Within DFT (r2SCAN), Pt3 S2 Zn2 (R3̄m) is found to have a unit cell volume (hexagonal axes, 21 atoms) of 354.7 Å³.